First-principles data

Crystal	Symmetry	Functional	Result
KRbCdSnCl₆	No. 146	r2SCAN meta-GGA	unit cell volume (hexagonal axes) 899.3 Å³; number of formula units Z 3
Mg2Ga	P-62m	vdW-DF2	volume of the unit cell (Z = 3) 191.4 Å³; volume per atom 21.27 Å³